Bi2Mg (space group I4_122) by r2SCAN+rVV10 => unit cell volume 394.9 Å³, number of atoms in the cell 12
GaSiZr6 (space group P-6m2) by PET-OMAD-S (machine-learned potential) => cell volume V 157.0 Å³, number of atoms in the cell 8
LaGaO3 (lanthanum gallium oxide) (space group Imma) by hybrid DFT (HSE06) => volume of the conventional unit cell 235.6 Å³, number of formula units Z 4
hexagonal close-packed elemental barium by hybrid DFT (HSE06) => conventional cell volume (2 atoms) 136.1 Å³, volume per atom 68.07 Å³
Cr2S6SnTl2 (space group P-31m) by DFT (r2SCAN) => unit-cell volume (11 atoms) 259.2 Å³
BaCaNb4O8 (space group P-1) by DFT (r2SCAN) => unit-cell volume 376.3 Å³, number of atoms in the cell 28, volume per atom 13.44 Å³
Fe4Ni3 (space group I4/mmm) by DFT (PBEsol) => conventional cell volume (14 atoms) 153.9 Å³
BaPd4P2 (space group P42/mnm) by DFT (r2SCAN) => unit cell volume (14 atoms) 248.4 Å³, volume per atom 17.74 Å³
LiFePO4 (lithium iron(II) phosphate) (space group Pnma) by DFT (LDA) => volume of the unit cell 271.9 Å³, number of formula units Z 4
C4Fe3Mn (space group Pmm2) by DFT (r2SCAN) => cell volume V 61.24 Å³, number of formula units Z 1
ZnIn2Se4 (space group I-4) by DFT (PBE) => volume of the unit cell 394.0 Å³, number of atoms in the cell 14, volume per atom 28.14 Å³
Li2NiSi2 (space group P-3m1) by DFT (PBEsol) => cell volume (Z = 1) 70.65 Å³, volume per atom 14.13 Å³
C6H6Cl5NZr (space group P2_1/c) by r2SCAN+rVV10 => conventional cell volume (76 atoms) 1138 Å³
Li2MgO4Zr (space group I-4m2) by PET-MAD-S 1.6 (machine-learned potential) => unit cell volume 159.0 Å³, number of formula units Z 2, volume per atom 9.939 Å³
AuCu2Hf3 (space group P4/mmm) by DFT (r2SCAN) => conventional cell volume 105.3 Å³, number of formula units Z 1
BiIn2Ni6Sb (space group P-6m2) by DFT (r2SCAN) => volume of the unit cell (10 atoms) 158.2 Å³
AlHNaP (space group P6_3mc) by DFT (LDA) => unit-cell volume 132.6 Å³, number of formula units Z 2
8H-carborundum by DFT (PBEsol) => cell volume 165.4 Å³, number of formula units Z 8
In2AlP2As (space group Cm) by DFT (r2SCAN) => cell volume V 295.8 Å³, number of atoms in the cell 12
Ga4AlInN2As4 (space group P1) by PET-OMat-S (machine-learned potential) => unit cell volume (12 atoms) 237.0 Å³
ordered CdS0.5Se0.5 (space group R-3m) by DFT (PBEsol) => unit-cell volume (hexagonal axes) 252.5 Å³, number of atoms in the cell 12
CoPt8Rh2 (space group C2/m) by DFT (r2SCAN) => volume of the unit cell 324.7 Å³, number of formula units Z 2
Sr2YTaO6 (space group P21/c) by DFT (PBEsol) => cell volume V 278.5 Å³, number of atoms in the cell 20
AsGaLuP (space group Pmm2) by DFT (PBEsol) => conventional cell volume 102.0 Å³, number of formula units Z 1
IrO4Sc (space group P2_1/c) by SevenNet-0 (machine-learned potential) => volume of the conventional unit cell (Z = 4) 276.5 Å³
Cr4FeNiS8 (space group F-43m) by DFT (r2SCAN) => unit cell volume 966.0 Å³, number of atoms in the cell 56
BaO (baria) (space group P6_3/mmc) by HISS => cell volume V 98.10 Å³, number of atoms in the cell 4
tetragonal zirconium(IV) fluoride by DFT (r2SCAN) => cell volume 484.4 Å³, number of atoms in the cell 40
Fe2H2O7Sr3 (space group I4/mmm) by DFT (PBE) => volume of the conventional unit cell 399.6 Å³, number of atoms in the cell 28
Al6MoTi4W (space group C2/m) by r2SCAN-L => cell volume 373.1 Å³, number of atoms in the cell 24, volume per atom 15.55 Å³
ordered Mg0.5Zn0.5S (space group I-42d) by DFT (r2SCAN) => unit cell volume (16 atoms) 337.4 Å³, volume per atom 21.09 Å³
Br2ClCs6F3 (space group C2/m) by r2SCAN+rVV10 => unit-cell volume 822.5 Å³, number of formula units Z 2, volume per atom 34.27 Å³